First-principles data

When SnHgS2 (space group P-4m2, no. 115) is calculated with HSEsol, the computed E_g is 0.52 eV.

When Rb2Cu3O4 (space group R-3m, no. 166) is calculated with r²SCAN+rVV10 (remark: the magnetic order is undecided), the net magnetization is 0.33 μB/atom.